First-principles data

Crystal  Symmetry  Case  Method  Remark  Result
AgGaSnSiP4  Pc  temperature: 300, grain: 50  Boltzmann equation in r²SCAN  -  lattice thermal conductivity (κ_xx + κ_yy + κ_zz)/3 at 300 K (r2SCAN, BTE) 12.39 W/m·K; lowest principal lattice thermal conductivity at 300 K from the phonon Boltzmann equation with r2SCAN force constants 11.79 W/m·K; anisotropy factor κ_lat(max)/κ_lat(min) at T = 300 K from the BTE with the r2SCAN meta-GGA 1.11; average frequency-normalised phonon linewidth at 300 K (Boltzmann transport, r2SCAN) 0.92 %; r2SCAN BTE coherent share of κ_lat at 300 K 0.61 %; direction-averaged κ_L (r2SCAN, 300 K, 50 nm grains) 2.4 W/m·K
MgAl2SiN4  I-42m  temperature: 300, grain: 20  Boltzmann equation in r²SCAN  -  lattice thermal conductivity (κ_xx + κ_yy + κ_zz)/3 at 300 K (r2SCAN, BTE) 123.58 W/m·K; lowest principal lattice thermal conductivity at 300 K from the phonon Boltzmann equation with r2SCAN force constants 119.03 W/m·K; anisotropy factor κ_lat(max)/κ_lat(min) at T = 300 K from the BTE with the r2SCAN meta-GGA 1.06; average frequency-normalised phonon linewidth at 300 K (Boltzmann transport, r2SCAN) 0.23 %; r2SCAN BTE coherent share of κ_lat at 300 K 0.15 %; direction-averaged κ_L (r2SCAN, 300 K, 20 nm grains) 20.7 W/m·K
Cs3CdGaO4  P2_12_12_1  temperature: 300  Boltzmann equation in r²SCAN  -  lattice thermal conductivity (κ_xx + κ_yy + κ_zz)/3 at 300 K (r2SCAN, BTE) 0.69 W/m·K; lowest principal lattice thermal conductivity at 300 K from the phonon Boltzmann equation with r2SCAN force constants 0.49 W/m·K; anisotropy factor κ_lat(max)/κ_lat(min) at T = 300 K from the BTE with the r2SCAN meta-GGA 2.22; mean phonon Γ/ω (r2SCAN, 300 K) 5.7 %; off-diagonal share of κ_lat at 300 K with the r2SCAN meta-GGA 44 %
WMoSe2S2  P-6m2  temperature: 300  Boltzmann equation in r²SCAN+rVV10  relaxed again to a volume 9% larger than its try's  lattice thermal conductivity (κ_xx + κ_yy + κ_zz)/3 at 300 K (r2SCAN, BTE) 59.15 W/m·K; κ_lat along the lowest-conductivity axis (T = 300 K, r2SCAN+rVV10) 2.60 W/m·K; anisotropy factor κ_lat(max)/κ_lat(min) at T = 300 K from the BTE with the r2SCAN meta-GGA 33.66; average frequency-normalised phonon broadening at 300 K from r2SCAN including dispersion interactions 0.2 %; r2SCAN BTE coherent share of κ_lat at 300 K 0.05 %